Calculated properties

tetragonal CaPt7Sb2P2 (No. 139), 121Sb Mössbauer spectrum
functional: r2SCAN
δ(Sb) relative to InSb: -1.26 mm/s
Sb quadrupole interaction eQV_zz: 5.73 mm/s
electric field gradient Vzz at Sb: -13.1 ×10²¹ V/m²
Sb quadrupolar asymmetry parameter ηQ: 0.00